Computed values

When Pt migration by the interstitial mechanism in ZrO2 (monoclinic, charge +2) is calculated with RPA+ on r2SCAN's orbitals (remark: this method missed its lab check), the diffusion barrier along [1 0 1] is 3.85 eV.

When migration of the Cl<sub>Se</sub>–V<sub>Se</sub> pair in bulk 2H-WSe<sub>2</sub> (charge state +1) is calculated with RPA+ on HSE06's orbitals (remark: The program warned of gap_may_close; this method missed its lab check), the ΔE<sub>m</sub> for migration in the (0 0 1) plane is 3.11 eV.

When migration of the Zn<sub>Y</sub>–V<sub>Y</sub> pair in bixbyite Y<sub>2</sub>O<sub>3</sub> (charge state -4) is calculated with DFT-r2SCAN (remark: The guest and the vacancy have formal charges of one sign, so they may repel, and be kept together only by the definition; this method missed its lab check), the three-dimensional diffusion barrier is 2.35 eV.

When Ag<sub>i</sub> diffusion in GaP (charge state +1) is calculated with DFT-HSE06, the three-dimensional diffusion barrier is 0.40 eV.

We ran DFT-r2SCAN on migration of the Ti<sub>Ga</sub>–V<sub>Ga</sub> pair in GaN (charge state -2) (remark: this method missed its lab check) and found that its ΔE<sub>m</sub> for migration in the (0 0 1) plane is 2.31 eV.

We ran r2SCAN on a learned potential's paths on Nb vacancy migration in tetragonal Nb<sub>5</sub>Si<sub>3</sub> [I4/mcm] (path: the easiest) and found that its migration energy is 0.87 eV.

When Be migration by the interstitial mechanism in CdTe [F-43m] (zinc-blende, charge +2) is calculated with DFT-r2SCAN, the three-dimensional migration energy is 0.75 eV.

We ran DFT-HSE06 on migration of the Ta<sub>Ti</sub>–V<sub>Ti</sub> pair in rutile TiO<sub>2</sub> (charge state -3) and found that its migration energy barrier along the [0 0 1] direction is 2.08 eV and its maximum E<sub>saddle</sub> among steps that move the dopant is 2.08 eV.

We ran r2SCAN on a learned potential's paths on Mg vacancy migration in tetragonal Mg<sub>2</sub>TiO<sub>4</sub> [P4<sub>1</sub>22] (ion charge: 2, path: the easiest) and found that its migration energy is 0.82 eV.

When Ag<sub>i</sub> diffusion in orthorhombic Si<sub>2</sub>N<sub>2</sub>O (charge state +1) is calculated with CCSD(T) embedded in RPA+ (remark: this method missed its lab check), the diffusion barrier along [0 0 1] is 0.75 eV.

When migration of the Mg<sub>Zn</sub>–V<sub>Zn</sub> pair in ZnO (charge state -2) is calculated with DFT-HSE06, the ΔE<sub>m</sub> for migration in the (0 0 1) plane is 1.06 eV and the maximum E<sub>saddle</sub> among steps that move the dopant is 0.97 eV.

When Mg migration by the vacancy mechanism in Ag [Fm-3m] (fcc, on Ag's site, paired with a vacancy of Ag) is calculated with DFT-r2SCAN, the three-dimensional migration energy is 0.59 eV, the maximum E<sub>saddle</sub> among steps that move the dopant is 0.41 eV, the activation energy for diffusion (E<sub>a</sub>) is 1.44 eV, the formation energy ΔE<sub>f</sub> per vacancy is 0.86 eV and the solute–vacancy binding energy E<sub>b</sub> (E<sub>b</sub> > 0 for attraction) is 0.01 eV.

We ran DFT-r2SCAN on Ga migration by the interstitial mechanism in LiTaO3 [R3c] (rhombohedral, charge +3) and found that its ΔE<sub>m</sub> for migration in the (0 0 1) plane is 2.52 eV and its upper limit of the migration energy for three-dimensional diffusion is 2.60 eV.

When Hf<sub>i</sub> diffusion in MgO (charge state +4) is calculated with DFT-r2SCAN (remark: 1 of the search's elastic bands or relaxations gave no result, which could hide a lower path; r2SCAN's barrier changed by +1.18 eV from the smaller supercell to the larger, so it may not be converged in the cell's size; In r2SCAN another form that isn't compact lies up to 0.4 eV below the one that the barrier counts from), the three-dimensional migration energy is 3.96 eV.